First-principles data

| Crystal | Space group | Case | Method | Result |
|---|---|---|---|---|
| Pt3Rh12Fe | P4/mmm | - | DFT-r2SCAN | D(E_F) with spin-orbit interaction 1.28 per eV per atom; atomisation energy per atom including spin-orbit effects 5.24 eV per atom |
| Li2PbTiO4 | Pmn21 | - | r2SCAN with spin–orbit coupling | VB spin splitting 0.00 meV; valence-band spin-splitting coefficient α 0.05 eV Å; CB spin splitting 24 meV |
| BeCs4As2 | R-3m | - | DFT-PBEsol | lowest zone-centre optic mode frequency (negative when imaginary) 30.80 cm-1 |
| FeCu3BiY2Sr3O12 | Amm2 | - | r2SCAN+U shifted to the HSE06 gap | long-wavelength refractive index 2.23; high-frequency dielectric constant 4.99; index of refraction n for 589 nm light 2.37; zero-frequency electronic birefringence Δn(0) 0.298; refractive-index anisotropy at 589 nm 0.410; direct absorption edge (α = 1 μm⁻¹) 3.03 eV |
| Ni6FeV2 | C2/m | - | DFT-r2SCAN | vanadium 3d occupation number per atom 4.0; occupied V 3d band centre relative to E_F -2.50 eV; iron 3d occupation number per atom 6.7; occupied Fe 3d band centre relative to E_F -2.96 eV; nickel 3d occupation number per atom 8.8; occupied Ni 3d band centre relative to E_F -2.26 eV |
| Y3GeO2 | Immm | - | DFT-r2SCAN | Y 4d contribution to N(E_F) in states per eV per Y atom 0.53; Ge 4s contribution to N(E_F) in states per eV per Ge atom 0.005; Ge 4p contribution to N(E_F) in states per eV per Ge atom 0.36; O 2p contribution to N(E_F) in states per eV per O atom 0.057 |
| TiFeIrZn | F-43m | spins parallel | MGGAC | calculated E_g 0.00 eV |
| Hf2MnPt9 | P4/mmm | - | DFT-r2SCAN | asymmetry parameter of the electric field gradient at Hf 0.00; electric field gradient (EFG) V_zz at manganese nuclei 0.45 ×10²¹ V/m²; asymmetry parameter of the electric field gradient at Mn 0.00 |
| ordered BeTe0.75Se0.25 | P-4m2 | n-type conduction | r2SCAN with spin–orbit coupling | max. power factor/τ (T = 300 K) 6.7 ×10¹⁰ W/(m K² s); max. power factor/τ (T = 600 K) 22 ×10¹⁰ W/(m K² s); max. power factor/τ (T = 900 K) 44 ×10¹⁰ W/(m K² s) |
| TlBa2LaSe4 | P2/m | - | r2SCAN+rVV10 | distance between the nearest lanthanum and selenium atoms 3.02 Å; distance between the nearest barium and selenium atoms 3.19 Å; distance between the nearest thallium and selenium atoms 3.22 Å |
| Ca3Mo2O7 | Cc | - | r2SCAN+U and HSE06 | ω_LO,max 742 cm-1 |
| SnSb11 | P3m1 | - | r2SCAN+rVV10 | enthalpy of formation 0.00 eV per atom |